Calculated properties

* SrZn2As2 (strontium zinc arsenide) (I4/mmm, No. 139), (101)-oriented surface, 11.5 Å film: MS-PBEl (remark: doubtful: it includes the strain energy of another functional's geometry) E_surf 0.49 J/m2
* AgCuZnGeTe4 (I-4, No. 82): r²SCAN+rVV10 elastic shear modulus 20 GPa, modulus of elasticity in tension 54 GPa